tetragonal Ti$_{3}$FeRh$_{2}$ (space group P4/mmm) was studied in SevenNet-l3i5 (machine-learned potential) (remark: doubtful: it relaxed to a cell whose proportions differ from the given one's by over 8%), where its unit cell volume equals 85.58 Å³ and its number of formula units Z equals 1.

orthorhombic Ta$_{3}$CN$_{2}$ (space group Amm2) was studied in SevenNet-l3i5 (machine-learned potential), where its conventional cell volume equals 133.6 Å³ and its number of atoms in the cell equals 12.

Within PBE+D3(BJ), monoclinic ordered Hf$_{0.5}$Ti$_{0.5}$I$_{4}$ (space group P2) is found to have a unit cell volume (10 atoms) of 380.6 Å³ and a volume per atom of 38.06 Å³.

Within GGA-PBEsol, ZrAu2 (space group Cmmm) is found to have a unit cell volume (6 atoms) of 108.1 Å³ and a volume per atom of 18.01 Å³.

Within r²SCAN+rVV10, orthorhombic BaCu$_{2}$O$_{4}$ (space group Cmmm) is found to have a unit cell volume of 214.5 Å³ and a number of atoms in the cell of 14.

Within GGA-PBE, V3Pt (space group Pm-3m) is found to have a conventional cell volume (Z = 1) of 56.16 Å³.

Within r²SCAN, monoclinic ordered HfSi$_{0.25}$Ge$_{0.75}$ (space group Pm) is found to have a unit cell volume (8 atoms) of 142.6 Å³.

monoclinic CsKZrS$_{3}$ (space group C2/c) was studied in r²SCAN+rVV10, where its volume of the conventional unit cell equals 744.2 Å³ and its number of formula units Z equals 4.

FeV2Se4 (space group Cm) was studied in HSE, where its volume of the unit cell equals 272.3 Å³ and its number of atoms in the cell equals 14.

rhombohedral Pt$_{2}$Sn$_{3}$Bi$_{3}$ (space group R$\bar{3}$) was studied in r²SCAN, where its unit cell volume (hexagonal axes) equals 1344 Å³, its number of atoms in the cell equals 48 and its volume per atom equals 27.99 Å³.

MnCo4Ga (space group Cmmm) was studied in r²SCAN, where its unit cell volume equals 140.4 Å³ and its number of atoms in the cell equals 12.

monoclinic SiGeO$_{4}$ (space group Cc) was studied in HSE, where its volume of the conventional unit cell equals 382.7 Å³ and its number of formula units Z equals 4.

Within r²SCAN, calcite-type aluminum orthoborate (space group R$\bar{3}$c) is found to have a unit cell volume (hexagonal axes, Z = 6) of 237.4 Å³ and a volume per atom of 7.914 Å³.

monoclinic TaVO$_{5}$ (space group P2/c) was studied in r²SCAN+U+rVV10, where its unit-cell volume (Z = 4) equals 308.8 Å³ and its volume per atom equals 11.03 Å³.

tetragonal NpSbSe (space group P4/nmm) was studied in r²SCAN, where its volume of the unit cell (Z = 2) equals 158.5 Å³.

Within r²SCAN+D3(BJ)-ATM, K4BeP2 (space group R-3m) is found to have a unit cell volume (hexagonal axes) of 660.7 Å³ and a number of formula units Z of 3.

Within HSE, cubic Sc$_{3}$ZnO (space group Pm$\bar{3}$m) is found to have a unit-cell volume of 82.53 Å³ and a number of formula units Z of 1.

monoclinic CsAs$_{2}$F$_{7}$ (space group P2/c) was studied in r²SCAN, where its unit cell volume (20 atoms) equals 370.6 Å³ and its volume per atom equals 18.53 Å³.

Within PET-OMat-S (machine-learned potential), monoclinic Ni$_{4}$Au$_{2}$Ag$_{3}$ (space group C2/m) is found to have a volume of the conventional unit cell of 262.5 Å³, a number of formula units Z of 2 and a volume per atom of 14.59 Å³.

Within GGA-PBE, monoclinic YGaO$_{3}$ (space group C2/m) is found to have a unit-cell volume of 259.1 Å³, a number of formula units Z of 4 and a volume per atom of 12.96 Å³.

Pb3CdS4 (space group R-3m) was studied in PET-OMat-S (machine-learned potential), where its volume of the unit cell (hexagonal axes, 24 atoms) equals 609.5 Å³.

Within r²SCAN+SOC, tetragonal Sc$_{2}$PdCu (space group P4/mmm) is found to have a volume of the conventional unit cell (Z = 1) of 69.69 Å³ and a volume per atom of 17.42 Å³.

Within TM, orthorhombic RhCu$_{3}$ (space group Cmmm) is found to have a cell volume (8 atoms) of 96.46 Å³ and a volume per atom of 12.06 Å³.

Within r²SCAN0, X2-yttrium monosilicate (space group C2/c) is found to have a volume of the conventional unit cell of 848.0 Å³ and a number of atoms in the cell of 64.

Within r²SCAN+rVV10, orthorhombic NaLi$_{2}$PH$_{2}$ (space group Pmc2$_{1}$) is found to have a unit cell volume (12 atoms) of 154.0 Å³.

Within PET-OMAD-S (machine-learned potential), monoclinic PtCu$_{2}$Ag$_{3}$ (space group Cm) is found to have a volume of the conventional unit cell (12 atoms) of 174.6 Å³.

Within GGA-PBEsol, LaAgTe (space group P4/nmm) is found to have a unit cell volume of 169.1 Å³, a number of atoms in the cell of 6 and a volume per atom of 28.18 Å³.

Within r²SCAN+rVV10, hexagonal WPt$_{3}$ (space group P6$_{3}$/mmc) is found to have a unit cell volume (Z = 2) of 121.1 Å³.

rock-salt zirconium mononitride was studied in LDA, where its unit cell volume equals 92.74 Å³ and its number of atoms in the cell equals 8.

Within r²SCAN, monoclinic Y$_{4}$GaPSe$_{2}$ (space group P2/m) is found to have a conventional cell volume of 194.5 Å³, a number of atoms in the cell of 8 and a volume per atom of 24.31 Å³.

Within r²SCAN, orthorhombic Li$_{2}$TlCl$_{3}$ (space group Immm) is found to have a conventional cell volume of 269.6 Å³ and a number of atoms in the cell of 12.

Within r²SCAN, Y2NiAs2 (space group P63/mmc) is found to have a unit cell volume (10 atoms) of 206.3 Å³.